r²SCAN predicts that half-Heusler ScAuSn (F-43m) has a density-of-states mass of the holes of 1.881 mₑ, a holes' distance to the next band at their edge of 0.00 eV and a complexity factor of the electrons of 4.9.